First-principles data

Task: estimate the HSE03 result for HfZrNbN2 in R3m.
Answer: electronic DOS in a window of about ±0.4 eV centered on the Fermi energy 0.309 states/eV per atom

Q: What does r2SCAN+rVV10 give for As4Te3S3 in Cm?
A: The enthalpy of formation is -0.05 eV atom⁻¹.